Hg3Sb2BrCl (P1, no. 1) | rVV10 | unit-cell volume 239.0 Å³ | number of formula units Z 1
copper bismuth telluride CuBiTe2 (R3m, no. 160) | PBEsol | unit-cell volume (hexagonal axes, Z = 3) 378.0 Å³
rubidium lithium lead chloride RbLiPbCl4 (P2_1/m, no. 11) | r2SCAN+rVV10 | unit-cell volume 377.7 Å³ | number of atoms in the cell 14 | volume per atom 26.98 Å³
titanium vanadium boride TiVB4 (P6/mmm, no. 191) | r2SCAN | unit-cell volume (Z = 1) 48.72 Å³
silver tantalum sulfide AgTa4S8 (P6_3mc, no. 186) | r2SCAN | unit-cell volume (26 atoms) 557.2 Å³ | volume per atom 21.43 Å³
GeF3 (P21) | r2SCAN | unit-cell volume (Z = 4) 232.3 Å³
CoSeBr2 (Fdd2, no. 43) | r2SCAN+rVV10 | unit-cell volume (64 atoms) 1514 Å³
Ca-Pd-In compound Ca3Pd4In7 (C2/m, no. 12) | r2SCAN | unit-cell volume 629.4 Å³ | number of atoms in the cell 28